Ba2V4Te3O18 (space group C2/c) / PBE+U / unit cell volume (108 atoms) 1742 Å³ / volume per atom 16.13 Å³
MgCl2 (space group Fm-3m) / PBE+D3(BJ) / unit cell volume 248.2 Å³ / number of formula units Z 4
ZnHg3Te4 (space group P-43m) / HSE / unit cell volume 268.7 Å³ / number of formula units Z 1 / volume per atom 33.59 Å³
CdF (space group I4/mmm) / HSE / unit cell volume (8 atoms) 139.7 Å³ / volume per atom 17.46 Å³
SnGe2C5 (space group R3m) / GFN1-xTB (tight binding) / unit cell volume (hexagonal axes) 269.6 Å³ / number of formula units Z 3 / volume per atom 11.23 Å³
In4B3P6Sb (space group R3m) / GGA-PBEsol / unit cell volume (hexagonal axes, 42 atoms) 845.8 Å³
Cd3SSeTe (space group P3m1) / GGA-PBE / unit cell volume (Z = 1) 183.4 Å³
CoPt5Zn4 (space group P4/mmm) / r2SCAN+rVV10 / unit cell volume (Z = 1) 138.4 Å³
Nb4Ni6Sn5 (space group I-4) / GGA-PBE / unit cell volume (30 atoms) 532.5 Å³
ordered ZrAs0.75P0.25 (space group R-3m) / r²SCAN / unit cell volume (hexagonal axes, 24 atoms) 477.1 Å³
ordered PbS0.5Te0.5 (space group P4/mmm) / r²SCAN / unit cell volume 124.4 Å³ / number of atoms in the cell 4
BiTi2O6 (space group P-62m) / r2SCAN+rVV10 / unit cell volume 110.8 Å³ / number of atoms in the cell 9
La2TiPd9 (space group P4/mmm) / r²SCAN / unit cell volume (12 atoms) 207.0 Å³
AlB2-type BaGa2 (space group P6/mmm) / r2SCAN+D3(BJ) / unit cell volume 85.01 Å³ / number of formula units Z 1
LiSr2Ge3 (space group P6/mmm) / r²SCAN / unit cell volume (12 atoms) 299.5 Å³
diamond (C) / Tersoff (force field) / unit cell volume (8 atoms) 45.33 Å³ / volume per atom 5.667 Å³
InSbS3 (space group P3m1) / DFT-LDA / unit cell volume (5 atoms) 112.5 Å³ / volume per atom 22.49 Å³
AgLa (space group Pm-3m) / r²SCAN / unit cell volume 55.51 Å³ / number of formula units Z 1
Pb2SSe (space group I41/amd) / optB88-vdW / unit cell volume 473.1 Å³ / number of formula units Z 4
rock-salt ZnS (space group Fm-3m) / GGA-PBE / unit cell volume 132.6 Å³ / number of atoms in the cell 8 / volume per atom 16.58 Å³
PbP (space group P-3m1) / r2SCAN+D3(BJ) / unit cell volume 95.23 Å³ / number of atoms in the cell 4
BaYCa2Pt (space group P4/mmm) / GGA-PBEsol / unit cell volume (Z = 1) 178.0 Å³
BiFeO4 (space group I41md) / r2SCAN+U / unit cell volume 291.4 Å³ / number of atoms in the cell 24
ordered LiMg0.5Zn0.5N (space group R3m) / HSE / unit cell volume (hexagonal axes, 18 atoms) 177.4 Å³